Simulation summary

Calculations on CoCO3 in R-3c with DFT-LDA yield a net moment per formula unit of 0.00 μB. Calculations on Tl2Cu2PdO4 in I4/mmm with r2SCAN+rVV10 yield a magnetic moment per formula unit of 0.00 μB. Calculations on Ga3RhV12 in Pmmm, orthorhombic with r2SCAN meta-GGA yield a net magnetic moment of 0.00 μB/formula unit. With r2SCAN+rVV10, we obtain for Mn2LiRbP2 in P4/nmm, tetragonal a magnetic moment of 0.00 μB per formula unit. With GGA-PBE, we obtain for Sn3Ti3S2O2 in C2, monoclinic (remark: another spin order may be lower) a net magnetic moment of 1.19 μB/formula unit. Calculations on AlCoFe14 in R3m, rhombohedral with r2SCAN meta-GGA yield a total magnetic moment of 38.14 μB per formula unit. Calculations on Hg2MgLi in Fm-3m, cubic with r2SCAN meta-GGA yield a net moment per formula unit of 0.00 μB. Calculations on AlTi2ScO6 in R3, rhombohedral with MS0 (remark: another spin order may be lower) yield a magnetic moment of 2.0 μB per formula unit.